{"compound": "BaIBr", "space_group": "R3m, no. 160", "method": "r2SCAN+rVV10", "net spin moment [μB/atom]": 0.00}
{"compound": "Li2O", "space_group": "Fm-3m, no. 225", "method": "PET-MAD-S 1.6 (machine-learned potential)", "κ_l,avg (300 K) [W/(m K)]": 27.06, "isotopically pure lattice thermal conductivity κ_pure at 300 K, averaged over x, y and z [W/(m K)]": 28.46}
{"compound": "rock-salt RbCl", "space_group": "Fm-3m", "system": "at 0.5 GPa", "method": "DFT-PBEsol", "bulk modulus [GPa]": 19, "measured": "RbCl (Fm-3m) at ambient pressure: bulk modulus 16 GPa (polycrystal, 298 K)"}
{"compound": "antifluorite Li2Se", "space_group": "Fm-3m, no. 225", "system": "+2% strain applied along the [111] axis", "method": "DFT-PBE", "elastic strain energy [meV per atom]": 1.321, "σ (uniaxial, tension positive) [GPa]": 1.254}
{"compound": "hexagonal TiB2", "method": "DFT (r2SCAN)", "electrical resistivity at 300 K [μΩ cm]": 6.9, "measured": "resistivity 7 μΩ cm"}
{"compound": "hcp Al", "method": "r2SCAN+rVV10", "theoretical energy gap [eV]": 0.00, "measured": "Al (Fm-3m): band gap 0 eV (a metal, no gap)"}
{"compound": "V2K4O7", "space_group": "C2/m, no. 12", "system": "NSP calculation", "method": "r2SCAN+U", "mean atomic volume [Å^3/atom]": 17.4}
{"compound": "hexagonal Y2O2S", "space_group": "P-3m1, no. 164", "method": "DFT (r2SCAN)", "conduction-band effective mass [m₀]": 0.70}
{"compound": "Mg2Li4ON2", "space_group": "P-3m1, no. 164", "method": "DFT (r2SCAN)", "net spin moment [μB/atom]": 0.00}
{"compound": "NaH", "space_group": "Fm-3m, no. 225", "system": "+2% biaxial strain in (001), no Poisson relaxation", "method": "GW (G₀W₀@PBEsol)", "theoretical energy gap [eV]": 5.84}
{"compound": "Pd", "space_group": "Fm-3m", "system": "-3% biaxial strain in the (001) plane", "method": "DFT (r2SCAN)", "300 K lattice-scattering resistivity in the basal plane [μΩ cm]": 9.667, "c-axis electron-phonon resistivity at 300 K [μΩ cm]": 9.375, "λ_ep": 0.436, "electron MFP at 300 K [nm]": 7.075, "measured": "unstrained Pd (Fm-3m): resistivity 11 μΩ cm (bulk value); unstrained Pd (fcc, Fm-3m): resistivity 10.5 μΩ cm (273 K, conductivity)"}
{"compound": "AgSeO4", "space_group": "C2/c", "method": "DFT (r2SCAN)", "net spin moment [μB/atom]": 0.00}